Calculated properties

HISS predicts that Ti₅Ru in Cmmm has a unit-cell volume (12 atoms) of 193.1 Å³. GFN1-xTB (tight binding) gives ordered AlAs₀.₇₅Sb₀.₂₅ in Pmm2 a unit-cell volume of 180.1 Å³ and a number of atoms in the cell of 8. DFT (r2SCAN) gives pyrite CoS₂ a unit-cell volume of 168.5 Å³ and a number of formula units Z of 4. DFT (r2SCAN) predicts that Hg₂P₃Cl in C2/c has a unit-cell volume (Z = 4) of 535.4 Å³. DFT-PBEsol predicts that Au5Zn in P2/m has a unit-cell volume of 99.12 Å³ and a number of atoms in the cell of 6. DFT-PBEsol gives Ti₅Pd₂ in I4/mmm a unit-cell volume (Z = 2) of 221.4 Å³ and a volume per atom of 15.81 Å³. DFT (LDA) predicts that W₄S₃Te₅ in P3m1 has a unit-cell volume of 254.6 Å³ and a number of formula units Z of 1. r²SCAN+rVV10 gives cubic CaZrF6 in Fm-3m a unit-cell volume of 616.0 Å³ and a number of atoms in the cell of 32. r²SCAN+rVV10 gives Mg₂CdHg₃O₆ in R3 a unit-cell volume (hexagonal axes) of 538.9 Å³ and a number of atoms in the cell of 36. r²SCANh predicts that Cs₂CdTe₂ in Ibam has a unit-cell volume (Z = 4) of 924.4 Å³. DFT (r2SCAN) gives Hf2TaC in P4/nmm a unit-cell volume of 131.7 Å³ and a number of atoms in the cell of 8. r²SCAN+rVV10 gives NiO₂ in Pnnm a unit-cell volume of 50.70 Å³ and a number of atoms in the cell of 6. r²SCAN+SOC gives ScIn₃ in Fm3̄m a unit-cell volume of 388.0 Å³, a number of formula units Z of 4 and a volume per atom of 24.25 Å³. DFT-PBEsol gives CsUAgS₃ in Cmcm a unit-cell volume of 631.0 Å³ and a number of atoms in the cell of 24. rev-vdW-DF2 predicts that GeSn₂S₃Se₃ in R3 has a unit-cell volume (hexagonal axes, 27 atoms) of 634.5 Å³. rev-vdW-DF2 predicts that ScOCl in Pmmn has a unit-cell volume (Z = 2) of 111.5 Å³. DFT (r2SCAN) gives CdBi₂ in I4₁22 a unit-cell volume (12 atoms) of 419.7 Å³ and a volume per atom of 34.97 Å³. DFT (r2SCAN) gives Zr5Ir6In in Immm a unit-cell volume of 420.2 Å³ and a number of formula units Z of 2. MACE-MPA-0 (machine-learned potential) gives ScZr5Rh6 in Cmmm a unit-cell volume (Z = 2) of 428.2 Å³ and a volume per atom of 17.84 Å³. DFT (r2SCAN) predicts that NdZn₅ in P6/mmm has a unit-cell volume of 103.4 Å³, a number of atoms in the cell of 6 and a volume per atom of 17.23 Å³. DFT (r2SCAN) gives Sr₂CoRh in R3m a unit-cell volume (hexagonal axes) of 370.0 Å³ and a number of atoms in the cell of 12. DFT-PBE predicts that LaCoO₃ in R3̄c has a unit-cell volume (hexagonal axes, 30 atoms) of 338.4 Å³. MS1 gives UPt₄Cd in F4̄3m (remark: not the ground state) a unit-cell volume of 418.7 Å³ and a number of atoms in the cell of 24. MACE-MPA-0 (machine-learned potential) gives spinel CoNi₂O₄ in Fd3̄m a unit-cell volume of 574.0 Å³ and a number of formula units Z of 8.